Computed values

| crystal | space group | functional | avg. Bader charge (Tl) [e] | avg. Bader charge (Ag) [e] | avg. Bader charge (S) [e] |
|---|---|---|---|---|---|
| Tl3AgS2 | C2/m, No. 12 | r2SCAN+rVV10 | 0.49 | 0.38 | -0.92 |